Calculated properties

Task: estimate the r2SCAN+rVV10 result for the (110) facet of Bi29 In31 O1 in Cm.
Answer: specific surface energy 0.52 J m⁻²

Q: What does r2SCAN+U give for Rb2LiCoO4 in Fddd?
A: The calculated VBM–CBM gap is 1.17 eV.

Task: estimate the r2SCAN+U result for Cr1 Na2 O4 Rb1 in I-42m.
Answer: maximum on-site magnetic moment 0.79 μB, Js 0.00 T and energy of the lowest non-ferromagnetic order relative to the ferromagnetic state -2 meV per magnetic atom

Task: estimate the r2SCAN meta-GGA result for a neutral Zn self-interstitial in Ba2 Pt3 Zn6 in P31m (33-atom cell, from the pure elements).
Answer: E_form -0.12 eV

Q: What does r2SCAN meta-GGA give for Cu1 O8 W2 Zn1 in P1?
A: The B/G is 2.36, the longitudinal wave speed cL is 4.99 km/s, the shear sound velocity is 2.60 km/s, the average speed of sound is 2.90 km/s, the θ_Debye is 388 K and the minimum lattice thermal conductivity κ_min is 1.1 W/(m·K).

Task: estimate the r2SCAN meta-GGA result for Tm4Zn5Ge6 in Cmc21 (remark: 4f levels left out).
Answer: calculated VBM–CBM gap 0.00 eV

Q: What does r2SCAN meta-GGA give for Ir2 Mg1 Si2 in P4/nmm?
A: The Bader volume averaged over Mg sites is 6.2 Å3, the Bader volume averaged over Ir sites is 26.1 Å3 and the Bader volume averaged over Si sites is 10.1 Å3.

Q: What does r2SCAN meta-GGA give for triple perovskite LiBa3Os2O9?
A: The maximum on-site magnetic moment is 0.63 μB, the Js is 0.17 T, the modulus of the electron spin polarization P(EF) is 100 % and the energy of the lowest non-ferromagnetic order relative to the ferromagnetic state is 5 meV per magnetic atom.